[r2SCAN] MgNb4Se8 [C2/m]: energy of formation = -1.1 eV/atom
[r2SCAN+rVV10] TaSe2 [C2/m]: nearest neighbours (Ta–Se) = 2.60 Å
[PBEsol on HSE06 bands with spin–orbit coupling] polar orthorhombic hafnia [Pca21], electrons as charge carriers: density of states mass of all valleys at 300 K = 4.3 m_e, effective density of states at 300 K = 22 ×10¹⁹ per cm³, modelled Seebeck coefficient at 1e18 per cm3 at 300 K = -610 μV/K, modelled highest power factor at 300 K = 6.6 μW/(cm K²), electronic permittivity = 4.40, static permittivity = 23.4
[r2SCAN+rVV10] Ag6SeCl12 [R-3]: nearest neighbours (Se–Cl) = 2.43 Å, nearest neighbours (Ag–Cl) = 2.50 Å
[HSE06 with spin–orbit coupling] hexagonal yttrium oxysulphide, p-type transport: Seebeck coefficient at 600 K (doping 1e+18 per cm³) = 684 μV/K, Seebeck coefficient at 600 K (doping 1e+19 per cm³) = 486 μV/K, Seebeck coefficient at 600 K (doping 1e+20 per cm³) = 292 μV/K, Seebeck coefficient at 600 K (doping 1e+21 per cm³) = 114 μV/K
[r2SCAN] KDP [Cc]: distance to the next valence band = 0.00 eV
[r2SCAN] FeNiIr2 [C2/m]: net moment = 0.0 μB/atom
[HSE06 with spin–orbit coupling] KNbS2 [P63/mmc]: undoped conductivity over relaxation time (900 K) = 0.0038 ×10¹⁸ per Ω m s